[r2SCAN+rVV10 with HSE06 band edges] Cr₂O₃ (101̄1) (R3̄c)/Fe₂O₃ (101̄1) (R3̄c) junction, lattice match 3: VBO (film − the substrate) = -0.0784 eV, CBO (film − the substrate) = 1.02 eV
[PET-OMat-S (machine-learned potential)] Cs2Mg3SiAs4 (space group C222): heat of formation = -0.6 eV atom⁻¹